Calculations on Cl vacancy in Tb2SiCl2 [P-3m1] (in the growth that favours it most) with r2SCAN+rVV10 with HSE06 band edges yield a formation energy in the +1 charge state with the Fermi level at the valence band maximum of 0.81 eV and a formation energy in the 0 charge state with the Fermi level at the valence band maximum of 0.99 eV.
Calculations on interstitial oxygen (Oᵢ) in 2H-AgAlO₂ (assuming phase equilibrium with the bulk decomposition products) with r2SCAN with HSE06 band edges yield a formation energy in the 0 charge state with the Fermi level at the valence band maximum of 3.81 eV, a formation energy in the -1 charge state with the Fermi level at the valence band maximum of 5.89 eV and a formation energy in the -2 charge state with the Fermi level at the valence band maximum of 8.25 eV.
With r2SCAN with HSE06 band edges, we obtain for a substitutional carbon impurity at the phosphorus site (CP) in cubic ordered GaAs₀.₂₅P₀.₇₅ [P-43m, no. 215] (at the chemical potential limit most favorable to the defect) a formation energy in the 0 charge state with the Fermi level at the valence band maximum of 2.21 eV and a formation energy in the -1 charge state with the Fermi level at the valence band maximum of 2.26 eV.
With r2SCAN with HSE06 band edges, we obtain for a substitutional lanthanum impurity at the calcium site (LaCa) in perovskite CaTiO₃ [Pnma, no. 62] (at the chemical potential limit most favorable to the defect) (remark: further charges may be stable; By its imaginary polar vibration the perfect crystal would distort at 0 K, and these numbers are for the undistorted form) a formation energy in the +1 charge state with the Fermi level at the valence band maximum of -3.72 eV and a formation energy in the 0 charge state with the Fermi level at the valence band maximum of 0.20 eV.
With r2SCAN+rVV10 with HSE06 band edges, we obtain for a substitutional phosphorus impurity at the sulfur site (PS) in monoclinic Hf₂TeS₆ [C2/m, no. 12] (4i, frac. coords. 0.49 0 0.74, growth conditions minimizing the defect's E_form) (remark: further charges may be stable) a formation energy in the +3 charge state with the Fermi level at the valence band maximum of -0.18 eV, a formation energy in the +2 charge state with the Fermi level at the valence band maximum of 0.84 eV, a formation energy in the +1 charge state with the Fermi level at the valence band maximum of 1.54 eV and a formation energy in the -1 charge state with the Fermi level at the valence band maximum of 2.54 eV.
With r2SCAN with HSE06 band edges, we obtain for a substitutional aluminum impurity at the magnesium site (AlMg) in orthorhombic Mg₃Nb₂O₈ [Cmce, no. 64] (lattice site 8e (0.25, 0.13, 0.25), growth environment where the defect forms most readily) (remark: further charges may be stable) a formation energy in the +1 charge state with the Fermi level at the valence band maximum of -3.24 eV, a formation energy in the 0 charge state with the Fermi level at the valence band maximum of 1.80 eV and a formation energy in the -1 charge state with the Fermi level at the valence band maximum of 7.28 eV.
Calculations on interstitial magnesium (Mgᵢ) in cubic Mg₃P₂ [Ia-3, no. 206] (at the chemical potential limit most favorable to the defect) with r2SCAN with HSE06 band edges (remark: further charges may be stable) yield a formation energy in the +2 charge state with the Fermi level at the valence band maximum of -2.84 eV, a formation energy in the +1 charge state with the Fermi level at the valence band maximum of -0.76 eV and a formation energy in the 0 charge state with the Fermi level at the valence band maximum of 1.45 eV.
With r2SCAN with HSE06 band edges, we obtain for an interstitial hydrogen atom (Hᵢ) in hexagonal Li₂O₂ (assuming phase equilibrium with the bulk decomposition products) a formation energy in the +1 charge state with the Fermi level at the valence band maximum of 1.23 eV, a formation energy in the 0 charge state with the Fermi level at the valence band maximum of 1.55 eV and a formation energy in the -1 charge state with the Fermi level at the valence band maximum of 2.79 eV.